Computed values

r2SCAN meta-GGA run on orthorhombic Au4InGeSb2 (#69) finished: conventional cell volume = 711.7 Å³, number of atoms in the cell = 32
r2SCAN meta-GGA run on tetragonal NaRu2P2 (#139) finished: unit cell volume = 154.7 Å³, number of atoms in the cell = 10
WC run on tetragonal CaHfAu2 (#123) finished: unit cell volume = 84.85 Å³, number of formula units Z = 1
vdW-DF3-opt2 run on tetragonal IrCoGe4 (#123) finished: cell volume (6 atoms) = 96.92 Å³, volume per atom = 16.15 Å³
SevenNet-l3i5 (machine-learned potential) run on tetragonal Co2ZrSi2 (#139) finished: volume of the unit cell (10 atoms) = 135.8 Å³
AM05 run on tetragonal NiRhAl2 (#123) finished: unit-cell volume = 50.22 Å³, number of formula units Z = 1
PET-OMat-S (machine-learned potential) run on orthorhombic NbAl2 (#65) finished: unit cell volume = 195.8 Å³, number of atoms in the cell = 12, volume per atom = 16.32 Å³
r2SCAN meta-GGA run on monoclinic Ca13Mg8Te7O42 (#8) finished: unit cell volume (Z = 2) = 1630 Å³